First-principles data

At the r2SCAN level, ordered Zr<sub>0.5</sub>Ti<sub>0.5</sub>Au<sub>3</sub> (space group C2/m) shows an elastic constant C<sub>46</sub> of 15.2 GPa.
According to r2SCAN+rVV10, Ge<sub>3</sub>As<sub>2</sub>P (space group C2/m) has an elastic constant C<sub>44</sub> of 25.3 GPa, an elastic constant C<sub>55</sub> of 22.5 GPa, an elastic constant C<sub>66</sub> of 36.1 GPa, an elastic constant C<sub>15</sub> of 16.3 GPa, an elastic constant C<sub>25</sub> of 8.9 GPa and an elastic constant C<sub>35</sub> of 20.0 GPa.
According to r2SCAN, MnRhS<sub>4</sub> (manganese rhodium sulfide) (space group P2<sub>1</sub>/c) has an elastic constant C<sub>11</sub> of 391 GPa, an elastic constant C<sub>12</sub> of 52.6 GPa, an elastic constant C<sub>13</sub> of 48.5 GPa, an elastic constant C<sub>22</sub> of 388 GPa, an elastic constant C<sub>23</sub> of 43.9 GPa and an elastic constant C<sub>33</sub> of 389 GPa.
According to r2SCAN+rVV10, BiCrSe<sub>3</sub> (bismuth chromium selenide) (space group P2<sub>1</sub>/m) has an elastic constant C<sub>11</sub> of 92.6 GPa, an elastic constant C<sub>12</sub> of 28.5 GPa, an elastic constant C<sub>13</sub> of 17.5 GPa, an elastic constant C<sub>22</sub> of 99.7 GPa, an elastic constant C<sub>23</sub> of 16.8 GPa and an elastic constant C<sub>33</sub> of 39.8 GPa.
At the r2SCAN level, V<sub>3</sub>Cr<sub>3</sub>B<sub>4</sub> (vanadium chromium boride) (space group Amm2) shows an elastic constant C<sub>44</sub> of 239 GPa, an elastic constant C<sub>55</sub> of 225 GPa and an elastic constant C<sub>66</sub> of 223 GPa.
At the r2SCAN level, Bi<sub>2</sub>ZnO<sub>4</sub> (bismuth zinc oxide) (space group C2/m) shows an elastic constant C<sub>11</sub> of 103 GPa, an elastic constant C<sub>12</sub> of 22.5 GPa, an elastic constant C<sub>13</sub> of 39.5 GPa, an elastic constant C<sub>22</sub> of 162 GPa, an elastic constant C<sub>23</sub> of 46.9 GPa and an elastic constant C<sub>33</sub> of 78.5 GPa.
According to r2SCAN, Bi<sub>4</sub>O<sub>7</sub> (bismuth oxide) (space group P-1) has an elastic constant C<sub>11</sub> of 145 GPa, an elastic constant C<sub>12</sub> of 37.3 GPa, an elastic constant C<sub>13</sub> of 53.4 GPa, an elastic constant C<sub>22</sub> of 114 GPa, an elastic constant C<sub>23</sub> of 63.2 GPa and an elastic constant C<sub>33</sub> of 177 GPa.
At the r2SCAN+rVV10 level, BaTbAgS<sub>3</sub> (barium terbium silver sulfide) (space group C2/m) shows an elastic constant C<sub>44</sub> of 42.0 GPa, an elastic constant C<sub>55</sub> of 23.8 GPa, an elastic constant C<sub>66</sub> of 28.6 GPa, an elastic constant C<sub>15</sub> of 3.4 GPa, an elastic constant C<sub>25</sub> of -1.9 GPa and an elastic constant C<sub>35</sub> of -2.8 GPa.
At the r2SCAN level, Sr3CaMg (space group C2/m) shows an elastic constant C<sub>11</sub> of 23.0 GPa, an elastic constant C<sub>12</sub> of 10.8 GPa, an elastic constant C<sub>13</sub> of 11.1 GPa, an elastic constant C<sub>22</sub> of 24.1 GPa, an elastic constant C<sub>23</sub> of 13.5 GPa and an elastic constant C<sub>33</sub> of 18.5 GPa.
According to r2SCAN+rVV10, C<sub>5</sub>H<sub>4</sub>O<sub>3</sub> (space group P2<sub>1</sub>/c) has an elastic constant C<sub>11</sub> of 27.9 GPa, an elastic constant C<sub>12</sub> of 12.5 GPa, an elastic constant C<sub>13</sub> of 18.0 GPa, an elastic constant C<sub>22</sub> of 24.4 GPa, an elastic constant C<sub>23</sub> of 10.3 GPa and an elastic constant C<sub>33</sub> of 17.7 GPa.
At the r2SCAN level, Ca<sub>2</sub>ZnO<sub>3</sub> (calcium zinc oxide) (space group Cmc2<sub>1</sub>) shows an elastic constant C<sub>44</sub> of 59.5 GPa, an elastic constant C<sub>55</sub> of 53.7 GPa and an elastic constant C<sub>66</sub> of 15.3 GPa.
At the r2SCAN+U level, CoMnO<sub>4</sub> (cobalt manganese oxide) (space group C2/c) shows an elastic constant C<sub>11</sub> of 183 GPa, an elastic constant C<sub>12</sub> of 81.7 GPa, an elastic constant C<sub>13</sub> of 77.6 GPa, an elastic constant C<sub>22</sub> of 181 GPa, an elastic constant C<sub>23</sub> of 75.2 GPa and an elastic constant C<sub>33</sub> of 187 GPa.